{"compound": "Fm-3m Cu(100) on Pnma YAlO3(100)", "method": "r2SCAN+rVV10 with HSE06 band edges", "remark": "this method failed a lab check: a barrier's change between two metals on one substrate", "electron barrier [eV]": 2.99, "hole barrier [eV]": 4.37}
{"compound": "La-for-Ni substitution at the NiSi/Si interface, NiSi(101) ∥ Si(111)", "system": "areal density 1.95 × 10¹⁴ cm⁻²", "method": "HSE06 hybrid DFT", "remark": "another sort of site lies lower; a lone dopant may differ; an idealized interface; the same calculation in r2SCAN failed its lab check", "electron barrier [eV]": 0.18, "hole barrier [eV]": 0.98}